DFT results

## monoclinic Zn5Ag6 [C2/m, monoclinic]
r²SCAN results
minimum Ag–Zn interatomic distance: 2.69 Å
d_NN(Zn–Zn): 2.70 Å

## Fe3Ni [Immm], at 2 GPa
GGA-PBEsol results
lattice parameter a: 2.876 Å
cell length b: 3.906 Å
lattice constant c: 7.797 Å
density: 8.576 g cm⁻³
mean nearest-neighbour (NN) spacing: 2.406 Å
shortest Fe–X distance (X in the first shell): 2.400 Å

## orthorhombic InAu6Ag [Amm2, orthorhombic]
r²SCAN results
ħω_p: 7.43 eV
rms band velocity at the Fermi level: 11.7 ×10⁵ m/s
resistivity–mean free path product (ρλ): 10.8 ×10⁻¹⁶ Ω m²
minimum unscreened plasma frequency: 7.37 eV
plasma frequency along the direction where it is highest: 7.49 eV
ρλ product along the best axis: 10.5 ×10⁻¹⁶ Ω m²

## Cs2UO2Se2 [C2/m]
r2SCAN+rVV10 results
constant-volume specific heat capacity at 298 K: 0.228 J g⁻¹ K⁻¹

## SrPdAuIn2 [P4/nmm]
r²SCAN results
ħω_p: 4.81 eV
rms band velocity at the Fermi level: 6.91 ×10⁵ m/s
resistivity–mean free path product (ρλ): 15.9 ×10⁻¹⁶ Ω m²
minimum unscreened plasma frequency: 3.49 eV
plasma frequency along the direction where it is highest: 5.35 eV
ρλ product along the best axis: 12.7 ×10⁻¹⁶ Ω m²

## monoclinic Ga12FeMn [Pm, monoclinic]
r²SCAN results
occupation n_4p per Ga atom: 2.0
gallium 4p band centre (filled states only, Fermi level at zero): -3.85 eV

## monoclinic C14H14Br2N4Pb [P2/c, monoclinic]
r2SCAN+rVV10 results
electron band mass: 21.00 m₀

## amorphous Si24Al14.7O43.5N17.8
r²SCAN results
remark: a learned potential made the glass
calculated electronic band gap taking tail states into account: 3.437 eV

## InAlSeS [Cm]
SevenNet-0 (machine-learned potential) results
largest normal-mode wavenumber at the simulation cell's Brillouin-zone center: 444.9 cm-1

## beta-ZnC2O4, O-site N, 4e (0.2, 0.2, 0.82)
r2SCAN with HSE06 band edges results
remark: further charges may be stable
acceptor ionization energy (0/−1): 1.84 eV
transition level ε(0/−1) measured down from the CBM: 3.34 eV

## monoclinic RuNiGe [Cm, monoclinic]
r²SCAN results
450 nm reflectance: 52 %
550 nm reflectance: 57 %
633 nm reflectance: 59 %
650 nm reflectance: 59 %

## KSiBO4 [P31c]
HSE results
calculated direct gap E_g^dir: 7.31 eV
calculated SOC-corrected band gap: 7.31 eV

## tetragonal Sr2SiGeN4 [I-4, tetragonal]
GGA-PBEsol results
static ε_r: 14.9

## cubic Bi4InBa [F-43m, cubic]
r2SCAN+rVV10 results
volume-normalized absorption cross section of a small nanosphere in water (400–700 nm): 17 μm²/μm³
volume-normalized absorption cross section of a small nanosphere in water (700–1350 nm): 4.0 μm²/μm³

## orthorhombic PdSr2H4 [Pnma, orthorhombic]
r²SCAN results
hole mass along the a-axis: 0.63 m₀
effective hole mass parallel to b: 0.89 m₀
m_h* along c: 2.9 m₀

## orthorhombic UY2N3 [Immm, orthorhombic]
r²SCAN results
magnetic moment per atom: 0.00 μB per atom

## monoclinic Ru2Sm3Ge4 [C2/m, monoclinic]
r²SCAN results
rms Fermi velocity √⟨v_F²⟩: 0.38 ×10⁶ m/s
logarithmic average phonon frequency ω_log: 13 meV
root-mean-square phonon energy ħω_2 weighted by electron–phonon coupling: 16 meV
EPC constant λ × second moment of the phonon energy ⟨ω²⟩: 110 meV²
phonon energy at which the cumulative electron-phonon coupling λ(ω) reaches half its total: 13 meV
phonon cutoff energy: 34 meV

## hexagonal Sn3NbLa [P63/mmc, hexagonal]
r²SCAN results
450 nm reflectance: 59 %
550 nm reflectance: 56 %
633 nm reflectance: 52 %
650 nm reflectance: 53 %

## rhombohedral MgCaSe2 [R-3m, rhombohedral]
r²SCAN results
E_above_hull: 27 meV atom⁻¹
energy of cohesion: 4.08 eV per atom
density: 3.98 g cm⁻³

## orthorhombic AlAsTe [Pca21, orthorhombic]
r²SCAN results
remark: without LO-TO splitting
highest phonon wavenumber at q = 0 (without LO–TO splitting): 289 cm-1

## orthorhombic Zn2La2O5(0 1 0) slab [Pnma, orthorhombic], terminated by a half-occupied layer of O, with Zn beneath and, on the other side, terminated by a half-occupied layer of O, with La beneath
r²SCAN results
γ_avg: 1.19 J m-2
E_CBM − E_SS (lowest unoccupied surface state): 0.65 eV
isotropic part of the mean tensile surface stress: 0.8 N/m

## monoclinic Ir2TaTi [Pm, monoclinic], constrained to the ZrTaIr2 lattice
r²SCAN results
DOS within ~0.2 eV of E_F: 0.652 states/eV per atom
average band velocity magnitude at E_F: 3.440 10⁵ m/s
Drude plasma energy ħω_p averaged over directions: 3.979 eV
ρ_0λ averaged over transport directions: 12.85 10⁻¹⁶ Ω m²

## C11H11Br2NO5 [P-1]
r2SCAN+rVV10 results
occupation n_2p per N atom: 3.0
occupied N 2p band center relative to the valence band maximum: -4.99 eV
occupation n_4p per Br atom: 5.0
occupied Br 4p band center relative to the valence band maximum: -2.77 eV

## tetragonal Sn3CoY [I4mm, tetragonal]
r²SCAN results
occupation n_5p per Sn atom: 2.7
tin 5p band centre (filled states only, Fermi level at zero): -3.44 eV